Calculated properties

[DFT (r2SCAN)] Y8P3NSe3 (space group No. 166): Im ε_inter at ħω = 3 eV = 7.1, Im ε_inter at ħω = 5 eV = 6.3
[DFT (r2SCAN)] Ni2ZnSi (space group No. 225): Im ε_inter at ħω = 0.5 eV = 1.6, Im ε_inter at ħω = 0.75 eV = 0.87, Im ε_inter at ħω = 1 eV = 1.0, Im ε_inter at ħω = 1.25 eV = 2.9, Im ε_inter at ħω = 1.5 eV = 4.2, Im ε_inter at ħω = 2 eV = 6.4
[DFT (r2SCAN)] LaYPtAg (space group No. 216): Im ε_inter at ħω = 3 eV = 6.3, Im ε_inter at ħω = 5 eV = 9.8
[r2SCAN+rVV10] Ba2AuBi3 (space group No. 25): Im ε_inter at ħω = 0.5 eV = 18, Im ε_inter at ħω = 0.75 eV = 15, Im ε_inter at ħω = 1 eV = 20, Im ε_inter at ħω = 1.25 eV = 22, Im ε_inter at ħω = 1.5 eV = 17, Im ε_inter at ħω = 2 eV = 17
[DFT (r2SCAN)] Sc4Ni3Pt (space group R-3m): Im ε_inter at ħω = 0.5 eV = 24, Im ε_inter at ħω = 0.75 eV = 19, Im ε_inter at ħω = 1 eV = 13, Im ε_inter at ħω = 1.25 eV = 8.2, Im ε_inter at ħω = 1.5 eV = 7.5, Im ε_inter at ħω = 2 eV = 6.7
[r2SCAN+rVV10] Cs2OsP2 (space group No. 72): Im ε_inter at ħω = 0.5 eV = 2.8, Im ε_inter at ħω = 0.75 eV = 1.4, Im ε_inter at ħω = 1 eV = 1.7, Im ε_inter at ħω = 1.25 eV = 1.7, Im ε_inter at ħω = 1.5 eV = 2.0, Im ε_inter at ħω = 2 eV = 1.9
[DFT (r2SCAN)] ordered Ba0.5Sr0.5Au5 (space group No. 47): Im ε_inter at ħω = 3 eV = 7.0, Im ε_inter at ħω = 5 eV = 5.2
[DFT (r2SCAN)] HfZrNiCu (space group No. 38): Im ε_inter at ħω = 0.5 eV = 72, Im ε_inter at ħω = 0.75 eV = 51, Im ε_inter at ħω = 1 eV = 42, Im ε_inter at ħω = 1.25 eV = 35, Im ε_inter at ħω = 1.5 eV = 28, Im ε_inter at ħω = 2 eV = 17
[DFT (r2SCAN)] Fr4Pa3O10 (space group I4/mmm): Im ε_inter at ħω = 3 eV = 0.00, Im ε_inter at ħω = 5 eV = 2.4
[DFT (r2SCAN)] BaMg4Ag2 (space group No. 166): Im ε_inter at ħω = 0.5 eV = 53, Im ε_inter at ħω = 0.75 eV = 33, Im ε_inter at ħω = 1 eV = 24, Im ε_inter at ħω = 1.25 eV = 23, Im ε_inter at ħω = 1.5 eV = 24, Im ε_inter at ħω = 2 eV = 19
[DFT (r2SCAN)] MgPdSn (space group P-62m): Im ε_inter at ħω = 3 eV = 13, Im ε_inter at ħω = 5 eV = 6.3
[DFT (r2SCAN)] MgRhPtGa (space group No. 216): Im ε_inter at ħω = 3 eV = 12, Im ε_inter at ħω = 5 eV = 6.5
[DFT (r2SCAN)] YAuGa6 (space group No. 123): Im ε_inter at ħω = 0.5 eV = 149, Im ε_inter at ħω = 0.75 eV = 86, Im ε_inter at ħω = 1 eV = 45, Im ε_inter at ħω = 1.25 eV = 32, Im ε_inter at ħω = 1.5 eV = 30, Im ε_inter at ħω = 2 eV = 27
[r2SCAN+rVV10] In5Ga2Bi5 (space group No. 12): Im ε_inter at ħω = 0.5 eV = 147, Im ε_inter at ħω = 0.75 eV = 95, Im ε_inter at ħω = 1 eV = 68, Im ε_inter at ħω = 1.25 eV = 53, Im ε_inter at ħω = 1.5 eV = 39, Im ε_inter at ħω = 2 eV = 23
[r2SCAN+rVV10] La3BiN (space group No. 194): Im ε_inter at ħω = 3 eV = 9.6, Im ε_inter at ħω = 5 eV = 9.7
[DFT (r2SCAN)] AgAu7 (space group No. 225): Im ε_inter at ħω = 3 eV = 7.7, Im ε_inter at ħω = 5 eV = 4.4
[DFT (r2SCAN)] La4N3F (space group No. 65): Im ε_inter at ħω = 3 eV = 2.2, Im ε_inter at ħω = 5 eV = 5.0
[DFT (r2SCAN)] LaIr2SnSb (space group No. 129): Im ε_inter at ħω = 3 eV = 11, Im ε_inter at ħω = 5 eV = 8.5
[DFT (r2SCAN)] ScHfRh4Si2 (space group No. 38): Im ε_inter at ħω = 0.5 eV = 33, Im ε_inter at ħω = 0.75 eV = 14, Im ε_inter at ħω = 1 eV = 10, Im ε_inter at ħω = 1.25 eV = 15, Im ε_inter at ħω = 1.5 eV = 17, Im ε_inter at ħω = 2 eV = 20
[DFT (r2SCAN)] Sc6PdZn5 (space group No. 65): Im ε_inter at ħω = 0.5 eV = 49, Im ε_inter at ħω = 0.75 eV = 26, Im ε_inter at ħω = 1 eV = 14, Im ε_inter at ħω = 1.25 eV = 14, Im ε_inter at ħω = 1.5 eV = 17, Im ε_inter at ħω = 2 eV = 14
[DFT (r2SCAN)] Hf6IrTe2 (space group No. 189): Im ε_inter at ħω = 3 eV = 16, Im ε_inter at ħω = 5 eV = 9.8
[DFT (r2SCAN)] Sc5Mg2Ir2In (space group No. 127): Im ε_inter at ħω = 3 eV = 12, Im ε_inter at ħω = 5 eV = 9.3
[DFT (r2SCAN)] CaMgIr4 (space group F-43m): Im ε_inter at ħω = 0.5 eV = 58, Im ε_inter at ħω = 0.75 eV = 54, Im ε_inter at ħω = 1 eV = 44, Im ε_inter at ħω = 1.25 eV = 44, Im ε_inter at ħω = 1.5 eV = 49, Im ε_inter at ħω = 2 eV = 37
[DFT (r2SCAN)] MgZr2Cu2 (space group No. 127): Im ε_inter at ħω = 3 eV = 11, Im ε_inter at ħω = 5 eV = 6.3
[DFT (r2SCAN)] CaNiIn4 (space group No. 63): Im ε_inter at ħω = 3 eV = 14, Im ε_inter at ħω = 5 eV = 5.4
[DFT (r2SCAN)] TiPd5Cu2 (space group No. 55): Im ε_inter at ħω = 0.5 eV = 58, Im ε_inter at ħω = 0.75 eV = 47, Im ε_inter at ħω = 1 eV = 45, Im ε_inter at ħω = 1.25 eV = 58, Im ε_inter at ħω = 1.5 eV = 47, Im ε_inter at ħω = 2 eV = 33
[DFT (r2SCAN)] Sc2Ir5AlB2 (space group P4/mbm): Im ε_inter at ħω = 3 eV = 15, Im ε_inter at ħω = 5 eV = 13
[DFT (r2SCAN)] BaPdGa (space group No. 12): Im ε_inter at ħω = 0.5 eV = 42, Im ε_inter at ħω = 0.75 eV = 33, Im ε_inter at ħω = 1 eV = 27, Im ε_inter at ħω = 1.25 eV = 29, Im ε_inter at ħω = 1.5 eV = 25, Im ε_inter at ħω = 2 eV = 11
[DFT (r2SCAN)] Mg2Ir3Ge2 (space group No. 166): Im ε_inter at ħω = 3 eV = 9.5, Im ε_inter at ħω = 5 eV = 10
[r2SCAN+rVV10] Ba3Pt (space group No. 63): Im ε_inter at ħω = 3 eV = 5.8, Im ε_inter at ħω = 5 eV = 3.4
[DFT (r2SCAN)] TaV2Mo (space group No. 123): Im ε_inter at ħω = 0.5 eV = 79, Im ε_inter at ħω = 0.75 eV = 43, Im ε_inter at ħω = 1 eV = 30, Im ε_inter at ħω = 1.25 eV = 23, Im ε_inter at ħω = 1.5 eV = 24, Im ε_inter at ħω = 2 eV = 25
[DFT (r2SCAN)] Ta2Ni3B2 (space group Cmmm): Im ε_inter at ħω = 0.5 eV = 73, Im ε_inter at ħω = 0.75 eV = 52, Im ε_inter at ħω = 1 eV = 45, Im ε_inter at ħω = 1.25 eV = 37, Im ε_inter at ħω = 1.5 eV = 33, Im ε_inter at ħω = 2 eV = 24